First-principles data

Q: What does r2SCAN, with the LDA for the positron give for cadmium silicon diphosphide chalcopyrite?
A: The lifetime of delocalized positrons in the perfect lattice is 223 ps.